Sb$_5$Ga$_3$N$_4$As$_4$ (R3m, no. 160)
functional: DFT-PBEsol
formation energy: 0.29 eV per atom

Fe$_5$Sn$_3$ (Cmmm, no. 65)
functional: PBEsol+DMFT
largest lasting moment of a d shell in the paramagnet: 2.446 μB
largest instantaneous moment of a d shell: 2.662 μB

AgBS2 (C2/c), (001) surface, 9.2 Å film
functional: DFT-r2SCAN
surface electron affinity: 4.11 eV

V2Al (I4/mmm), neutral V-on-Al antisite, 27-atom cell, Al-rich
functional: SCAN+rVV10
remark: doubtful: it includes the strain energy of another functional's geometry
formation energy: 1.14 eV

CaPb$_2$SnTe$_4$ (P4/mmm, no. 123)
functional: optB88-vdW
electron effective mass: 0.16 electron masses

amorphous Al58Hf27Si15 oxynitride with 50% N
functional: r2SCAN+rVV10
remark: a learned potential made the glass
Cahill-Pohl minimum thermal conductivity at 300 K: 1.2 W/(m K)
Cahill-Pohl minimum thermal conductivity at high temperature: 1.5 W/(m K)
longitudinal speed of sound: 6.50 km/s
transverse speed of sound: 3.58 km/s

Ca$_3$MgTe$_4$ (Pm-3m, no. 221)
functional: DFT-r2SCAN
density: 4.37 g/cm³
energy above competing phases: 53 meV/atom
cohesive energy: 3.79 eV/atom

Ta2CdC (P63/mmc)
functional: DFT-r2SCAN
volume: 15.5 Å³ per atom